Hg4MnSe5 (I-4) | r2SCAN+rVV10 | Fermi-level DOS including spin-orbit effects 0.00 per eV per atom